DFT results

## monoclinic ReSeTe (Pm, no. 6)
HSE06+D3(BJ) results
unit cell volume (Z = 2): 127.2 Å³
volume per atom: 21.20 Å³

## orthorhombic ScVO3 (Ibca, no. 73)
HSE06 hybrid DFT results
unit cell volume (Z = 16): 884.8 Å³

## AlMg2SbO6 (R3)
DFT (PBEsol) results
unit cell volume (hexagonal axes, Z = 3): 302.6 Å³

## InAl3O6 (R3)
vdW-DF results
unit cell volume (hexagonal axes, 30 atoms): 301.1 Å³

## monoclinic Cd3SeF4 (Cc, no. 9)
r2SCAN meta-GGA results
unit cell volume: 566.4 Å³
number of formula units Z: 4

## orthorhombic RbAcHf2O6 (Pmn2_1, no. 31)
DFT (PBEsol) results
unit cell volume (Z = 6): 843.6 Å³
volume per atom: 14.06 Å³

## orthorhombic AlCu (Pmmn, no. 59)
PET-OMat-S (machine-learned potential) results
unit cell volume (4 atoms): 54.33 Å³
volume per atom: 13.58 Å³

## TiCo2Al2 (I4mm)
PET-OMat-S (machine-learned potential) results
unit cell volume: 128.7 Å³
number of formula units Z: 2

## Ag2ScRuO5 (P21/c)
r2SCAN meta-GGA results
unit cell volume: 467.3 Å³
number of atoms in the cell: 36

## hexagonal close-packed lanthanum
r2SCAN meta-GGA results
unit cell volume: 75.84 Å³
number of atoms in the cell: 2

## monoclinic HgCdTe2 (Cm, no. 8)
r2SCAN meta-GGA results
unit cell volume (16 atoms): 565.9 Å³

## GdOs4GeSi (Cmmm)
r2SCAN meta-GGA results
unit cell volume: 447.7 Å³
number of atoms in the cell: 28

## triclinic Lu3AuO6 (P-1, no. 2)
r2SCAN meta-GGA results
unit cell volume: 128.6 Å³
number of formula units Z: 1

## orthorhombic Y2InAl (Amm2, no. 38)
r2SCAN meta-GGA results
unit cell volume: 215.3 Å³
number of formula units Z: 2

## TiSe (P-6m2)
HSE06 hybrid DFT results
unit cell volume: 33.35 Å³
number of formula units Z: 1

## hexagonal CoSbS2Te2 (P-6m2, no. 187)
PET-OMat-S (machine-learned potential) results
unit cell volume: 149.9 Å³
number of formula units Z: 1
volume per atom: 24.99 Å³